Simulation summary

Within r²SCAN, rhombohedral BiAlO3 is found to have a modulus of hydrostatic compression at a temperature of 0 K of 126 GPa, a modulus of hydrostatic compression at a temperature of 300 K of 122 GPa, a C_p(300 K) of 96.0 J/(mol K) and a gravimetric heat capacity (T = 300 K) of 0.339 J/(g K). In the lab, SiC (3C, F-43m) shows a bulk modulus of 227 GPa (Raman). In the lab, SiC (phase not stated) shows a heat capacity of 27 J/(mol K) (typical value). Within r²SCAN, 14H-SiC (space group P3m1, no. 156) is found to have a modulus of hydrostatic compression at a temperature of 0 K of 222 GPa, a modulus of hydrostatic compression at a temperature of 300 K of 221 GPa, a C_p(300 K) of 27.0 J/(mol K) and a gravimetric heat capacity (T = 300 K) of 0.675 J/(g K).